Calculations on C14H12O8S (space group P-1) with r2SCAN+rVV10 yield an E_above_hull of 282 meV/atom, a cohesive energy E_c of 5.01 eV atom⁻¹ and a density of 1.78 g cm⁻³.
With r2SCAN+rVV10, we obtain for Ba2 I1 O2 S1 Sb1 (space group P2_1/m) an E_above_hull of 0.0 meV/atom, a cohesive energy E_c of 4.72 eV atom⁻¹, a density of 5.21 g cm⁻³ and a SOC-corrected formation energy of -2.216 eV atom⁻¹.
Calculations on ordered Cs0.5Rb0.5Au (space group Amm2) with r²SCAN yield an E_above_hull of 6 meV/atom, a cohesive energy E_c of 2.41 eV atom⁻¹, a density of 6.65 g cm⁻³ and a SOC-corrected formation energy of -0.300 eV atom⁻¹.
Calculations on B2 Ce1 O6 Sc1 (space group R-3) with r2SCAN+U yield an E_above_hull of 7 meV/atom and a density of 4.31 g cm⁻³.